Calculated properties

formula  space group  theory  remark  result
Cu₂SiSe₂S  Cmc2₁  r²SCAN  signs depend on the cell's orientation  piezoelectric constant d15 -0.6 pC/N; piezoelectric constant d24 3.5 pC/N; piezoelectric constant d31 0.9 pC/N; piezoelectric constant d32 -0.9 pC/N; piezoelectric constant d33 -2.0 pC/N
KZn(CO₃)F  P-6c2  r²SCAN  signs depend on the cell's orientation  piezoelectric constant d22 -1.8 pC/N
Rb3VO(CO3)(O2)2  Cm  r²SCAN  signs depend on the cell's orientation  piezoelectric constant d31 1.6 pC/N; piezoelectric constant d32 -4.1 pC/N; piezoelectric constant d33 3.5 pC/N; piezoelectric constant d35 3.8 pC/N
Ag2In2TeS3  C2  r2SCAN+rVV10 and r2SCAN  signs depend on the cell's orientation  piezoelectric constant d14 1.0 pC/N; piezoelectric constant d16 -11.7 pC/N; piezoelectric constant d21 -6.8 pC/N; piezoelectric constant d22 -1.9 pC/N; piezoelectric constant d23 7.0 pC/N; piezoelectric constant d25 6.0 pC/N
Ba3Fe2PtO9  P63mc  PBEsol+U  signs depend on the cell's orientation  piezoelectric constant d15 11.3 pC/N; piezoelectric constant d31 0.9 pC/N; piezoelectric constant d33 2.0 pC/N
Ag₂SiO₃  P2₁2₁2₁  r²SCAN  signs depend on the cell's orientation  piezoelectric constant d14 2.2 pC/N; piezoelectric constant d25 -2.7 pC/N; piezoelectric constant d36 17.6 pC/N
SrAl₂O₄  C2  r²SCAN  signs depend on the cell's orientation  piezoelectric constant d34 -7.5 pC/N; piezoelectric constant d36 5.6 pC/N
Ca4MgAl2Si3O14  P1  r²SCAN  signs depend on the cell's orientation  piezoelectric constant d21 1.4 pC/N; piezoelectric constant d22 -0.7 pC/N; piezoelectric constant d23 -0.1 pC/N; piezoelectric constant d24 -1.1 pC/N; piezoelectric constant d25 2.3 pC/N; piezoelectric constant d26 7.4 pC/N
Cu₂In₂Te₃S  C2  r2SCAN+rVV10 and r2SCAN  signs depend on the cell's orientation  piezoelectric constant d34 3.0 pC/N; piezoelectric constant d36 1.0 pC/N
Ag₂MgSnS₄  I-4  r²SCAN  signs depend on the cell's orientation  piezoelectric constant d14 17.8 pC/N; piezoelectric constant d15 -2.0 pC/N; piezoelectric constant d31 -0.7 pC/N; piezoelectric constant d36 10.8 pC/N